First-principles data

α-W(110) with a hexagonal Zn(0001) overlayer / r2SCAN+rVV10 / separation work 3.07 J/m2 / shortest nearest-neighbour distance across the interface 2.63 Å / Φ(Zn) − Φ(W) -0.687 eV
V<sub>6</sub>CrCo in Pm-3 / DFT (r2SCAN) / bulk modulus K 196 GPa
CoAl(BO3)2 in R-3 / DD-r2SCANH / theoretical VBM–CBM gap 5.2 eV
melilite-type Sr<sub>2</sub>MgSi<sub>2</sub>O<sub>7</sub>, free carriers (electrons) / HSE06 with spin–orbit coupling / Seebeck coefficient α for a doping density of 1e+18/cm³ at 900 K -535 μV K⁻¹ / Seebeck coefficient α for a doping density of 1e+19/cm³ at 900 K -338 μV K⁻¹ / Seebeck coefficient α for a doping density of 1e+20/cm³ at 900 K -157 μV K⁻¹
MnS<sub>2</sub> in P-3m1, at a temperature of 600 K / r2SCAN+rVV10 / median mean free path of heat carriers 30 nm / median group velocity of heat-carrying phonons 3.2 km/s / median relaxation time of heat-carrying phonons 7.4 ps
W<sub>3</sub>Te<sub>4</sub> in P6<sub>3</sub>/m, -3% uniaxial strain parallel to [1-100] / DFT (PBEsol) (remark: without LO-TO splitting) / ω<sub>max</sub>(Γ) 211 cm⁻¹
defect chalcopyrite ZnGa2S4 in I-4 / DD-r2SCANH with spin-orbit coupling / theoretical VBM–CBM gap 4.2 eV
RbMnCl3 in Pm-3m / r2SCAN+U (remark: without LO-TO splitting) / ω<sub>max</sub>(Γ) 237 cm⁻¹